First-principles data

Compound & Space group & System & Method & Remark & Result \\
\hline
Y2RuAuGa4 & Amm2 & - & r2SCAN meta-GGA & - & imaginary part of the dielectric constant due to interband transitions at 0.5 eV 65; imaginary part of the dielectric constant due to interband transitions at 0.75 eV 27; imaginary part of the dielectric constant due to interband transitions at 1 eV 23; imaginary part of the dielectric constant due to interband transitions at 1.25 eV 26; imaginary part of the dielectric constant due to interband transitions at 1.5 eV 23; imaginary part of the dielectric constant due to interband transitions at 2 eV 22 \\
Ga5As3S3 & Pmm2 & S on the Ga site, Wyckoff site 2h, x = 0.5, y = 0.17, z = 0.5 & r2SCAN with HSE06 band edges & - & number of unpaired electrons (q = +1) 0.00; number of unpaired electrons (q = 0) 1; number of unpaired electrons (q = -1) 0.00; number of unpaired electrons (q = -2) 1; number of unpaired electrons (q = -3) 0.00 \\
CaMgNbN3 & C2 & - & MS-B86bl & - & mh* (harmonic average over directions) 0.611 mₑ \\
LiLaNp2O8 & Cmmm & - & r2SCAN+U & - & abs(CQ) for La 47.9 MHz; highest NQR transition frequency for La 10.1 MHz \\
a-MgAlHfOx (Mg:Al:Hf = 36:35:29) & - & - & r2SCAN+rVV10 & a learned potential made the glass; this method failed its lab check; its conductivities tend to be low & thermal conductivity at 300 K from Allen-Feldman theory 1.01 W/m·K; 300 K thermal diffusivity 0.396 mm²/s \\
La2CoHfO6 & P21/c & - & r2SCAN+U & - & F_vib(50 K) 54 meV/atom; F_vib(100 K) 52 meV/atom; F_vib(200 K) 40 meV/atom; F_vib(298 K) 20 meV/atom; F_vib(600 K) -80 meV/atom; F_vib(1000 K) -270 meV/atom \\
La3CeO6 & R-3 & - & r2SCAN+U & - & average volume per atom 18 A^3/atom \\
Y7Rh3 & P6_3mc & - & r2SCAN meta-GGA & - & formation energy from the elements -0.6 eV/atom \\
Gd4Ru6O19 & I23 & - & r2SCAN meta-GGA & - & plasma frequency 0.81 eV; √⟨v_F²⟩ 1.15 ×10⁵ m/s; resistivity–mean free path product (ρλ) 97.9 ×10⁻¹⁶ Ω m²; current spin polarisation P -100 % \\
CsSbI6 & R-3m & - & PET-OMat-S (machine-learned potential) & - & formation energy from the elements -0.6 eV/atom \\
Cs3Ca4F12 & Im-3m & - & r2SCAN meta-GGA & - & formation energy from the elements -3.6 eV/atom \\
WSi5C6 & P3m1 & - & HISS & - & lowest optical phonon frequency at Γ (imaginary shown as negative) 81.42 1/cm \\
Nb6Pt3CuNi2 & C2/m & at a pressure of 10 GPa & DFT (PBEsol) & - & lowest optical phonon frequency at Γ (imaginary shown as negative) 92.91 1/cm \\
TiNi4Al3 & P4/mmm & - & r2SCAN meta-GGA & - & Ti 3d projected DOS at the Fermi level (states/eV per Ti atom) 0.93; Ni 3d projected DOS at the Fermi level (states/eV per Ni atom) 0.51; Al 3p projected DOS at the Fermi level (states/eV per Al atom) 0.26 \\
V(110) bonded to X1 oxyorthosilicate-type La2SiO5(100) & - & - & r2SCAN+rVV10 & this method failed a lab check: a work of adhesion's change between two substrates & ideal work of separation (W_sep) 1.59 J/m^2; work of adhesion Wad (at most 2γ_metal) 1.59 J/m^2; equilibrium wetting angle θeq 117 ° \\
InCl (indium(I) chloride) & Cmcm & (001) biaxial strain, ε∥ = +1.5%, ε⊥ = 0 & DD-RSH-CAM & - & calculated electronic band gap 2.2 eV \\
Na2UNp2Se6 & C2/m & - & r2SCAN+rVV10 & - & electron effective mass me* along the b direction 0.85 mₑ; electron effective mass along the a axis 1.5 mₑ; electron effective mass perpendicular to the ab plane 30 mₑ \\
InCrI6 & C2 & - & r2SCAN+U+rVV10 & - & indium 5s occupation number per atom 1.1; band center ε_5s − E_VBM of occupied In states -5.81 eV; indium 5p occupation number per atom 1.7; chromium 3d occupation number per atom 4.7; band center ε_3d − E_VBM of occupied Cr states -2.36 eV; iodine 5p occupation number per atom 5.2 \\
InSb3 & P4/nmm & - & r2SCAN+rVV10 & - & unscreened Drude plasma frequency ħω_p 5.68 eV; smallest eigenvalue of the unscreened plasma frequency tensor 2.14 eV; lowest-energy plasmon 14.36 eV; plasmonic figure of merit −ε′/ε″ at 633 nm 0.26; solar absorptance at zero transmittance 30 %; daylight transmission at 10 nm thickness 15 % \\
C10H12N2O5S & P2_1 & - & r2SCAN+rVV10 & - & H–N nearest-neighbor distance 1.01 angstrom; H–O nearest-neighbor distance 1.02 angstrom; C–H nearest-neighbor distance 1.08 angstrom; C–O nearest-neighbor distance 1.22 angstrom; closest C–C contact distance 1.39 angstrom; O–S nearest-neighbor distance 1.44 angstrom \\
SrSi7N10 & Pc & Si on the N site, 2a site at x = 0.2, y = 0.16, z = 0.33, growth conditions giving the lowest defect formation energy & r2SCAN with HSE06 band edges & further charges may be stable & E_f(q = +3, EF = E_VBM) -1.12 eV; E_f(q = +1, EF = E_VBM) 1.03 eV; E_f(q = 0, EF = E_VBM) 3.25 eV; E_f(q = -1, EF = E_VBM) 6.31 eV \\
Pd2CuGa & I4/mmm & - & DFT (PBEsol) & - & formation energy from the elements -0.5 eV/atom \\
ReH7C2O5 & P-1 & - & r2SCAN+rVV10 & - & electron effective mass m* 8.80 mₑ \\
CaWO4 & I41/a & O vacancy & r2SCAN with HSE06 band edges & further charges may be stable & emission bandwidth at 300 K for electron capture by a center of charge +2 0.76 eV \\
InAl4Sb5 & I-4 & - & DFT (PBEsol) & without LO-TO splitting & highest-frequency Γ mode without LO–TO splitting 308 1/cm \\
In2PSb & Pmc21 & - & PET-MAD-S 1.6 (machine-learned potential) & - & lowest optical phonon frequency at Γ (imaginary shown as negative) 34.88 1/cm \\
Mg2La3Pt2AuIn & Amm2 & (010) facet, 6.6-Å-thick slab & DFT (PBEsol) & - & work function Φ 2.9 eV \\
Mn2Au3 & I4/mmm & - & DFT (PBEsol) & - & average volume per atom 16 A^3/atom \\
NbMo2Te2Se4 & P3m1 & - & r2SCAN+rVV10 & - & saturation magnetization 0.047 T; DOS spin polarization at EF 19 % \\
Sr2ScSbO6 & P2_1/c & Mg atom occupying a Sc lattice site & r2SCAN with HSE06 band edges & - & number of unpaired electrons (q = +1) 0.00; number of unpaired electrons (q = 0) 1; number of unpaired electrons (q = -1) 0.00 \\
Ta8W & I4/mmm & - & r2SCAN+rVV10 & - & incompressibility 217 GPa \\
Cd4ZnS5 & I-4m2 & -2.4% biaxial strain in the (001) plane & DFT-LDA & - & calculated smallest direct gap 0.990 eV \\